With DFT (PBEsol), we obtain for tetragonal PtZn3 (I4/mmm, no. 139) a unit cell volume of 110.2 Å³ and a number of atoms in the cell of 8.

With DFT-LDA, we obtain for tetragonal UPSe (P4/nmm, no. 129) a unit cell volume of 115.6 Å³, a number of atoms in the cell of 6 and a volume per atom of 19.27 Å³.

With EAM (force field), we obtain for monoclinic CoCu2Ag (P2/m, no. 10) a unit cell volume of 53.25 Å³, a number of atoms in the cell of 4 and a volume per atom of 13.31 Å³.

Calculations on rhombohedral Na4Cu3FeO8 (R-3m, no. 166) with r2SCAN+U yield a unit cell volume (hexagonal axes, 48 atoms) of 488.6 Å³.

Calculations on tetragonal CuMg2GaSe4 (I-4, no. 82) with r2SCAN meta-GGA yield a unit cell volume (Z = 2) of 383.0 Å³.

With vdW-DF-cx+U, we obtain for cubic LaPdSb (F-43m, no. 216) a unit cell volume (Z = 4) of 309.6 Å³ and a volume per atom of 25.80 Å³.

With r2SCAN meta-GGA, we obtain for orthorhombic Ta3Ru (Cmcm, no. 63) a unit cell volume (Z = 4) of 267.4 Å³.

Calculations on tetragonal SrAl2S4 (I422, no. 97) with DFT-LDA yield a unit cell volume (14 atoms) of 308.0 Å³ and a volume per atom of 22.00 Å³.

Calculations on CdTe with DFT (PBE) yield a unit cell volume (8 atoms) of 291.2 Å³.

Calculations on orthorhombic CsPbCl3 (Imma, no. 74) with r2SCAN+rVV10 yield a unit cell volume of 696.2 Å³ and a number of atoms in the cell of 20.

Calculations on rhombohedral Ga2AlIn2As5 (R3m, no. 160) with AM05 yield a unit cell volume (hexagonal axes) of 751.2 Å³ and a number of formula units Z of 3.

Calculations on orthorhombic TaGeW2Si2 (Amm2, no. 38) with HSE06 hybrid DFT yield a unit cell volume (12 atoms) of 179.7 Å³.

With rev-vdW-DF2, we obtain for In2Ga2Te2SeS (Cm) a unit cell volume (16 atoms) of 472.6 Å³.

With r2SCAN meta-GGA, we obtain for rhombohedral NaSc(CO3)2 (R-3, no. 148) a unit cell volume (hexagonal axes, 30 atoms) of 330.9 Å³.

Calculations on CdMnO2 (P3m1) with MACE-MPA-0 (machine-learned potential) (remark: not the ground state) yield a unit cell volume (4 atoms) of 62.18 Å³.

Calculations on monoclinic SnGeSiO6 (Cc, no. 9) with DFT (PBE) yield a unit cell volume (36 atoms) of 473.9 Å³.

Calculations on hexagonal Ta (P6/mmm, no. 191) with r2SCAN meta-GGA yield a unit cell volume of 130.6 Å³ and a number of atoms in the cell of 7.

Calculations on Ta7Co4B7Te2 (Cm) with r2SCAN+rVV10 yield a unit cell volume of 525.2 Å³ and a number of formula units Z of 2.

With r2SCAN+D3(BJ), we obtain for 3R-MoS2 a unit cell volume (hexagonal axes) of 160.3 Å³ and a number of atoms in the cell of 9.

Calculations on quadruple perovskite TmCu3Mn4O12 with r2SCAN meta-GGA yield a unit cell volume of 375.6 Å³ and a number of formula units Z of 2.

With SevenNet-l3i5 (machine-learned potential), we obtain for rock-salt SnTe (Fm-3m) a unit cell volume (Z = 4) of 263.7 Å³ and a volume per atom of 32.96 Å³.

With r2SCAN+D3(BJ)+SOC, we obtain for tetragonal Zr5ScRu2Pt4 (I4mm, no. 107) a unit cell volume (Z = 2) of 426.5 Å³ and a volume per atom of 17.77 Å³.

With PET-OMat-S (machine-learned potential), we obtain for triclinic Cd2Si2PAs3 (P1, no. 1) a unit cell volume (8 atoms) of 191.8 Å³.

Calculations on rhombohedral Li3Ni2In3 (R3m, no. 160) with r2SCAN meta-GGA yield a unit cell volume (hexagonal axes, Z = 3) of 370.3 Å³.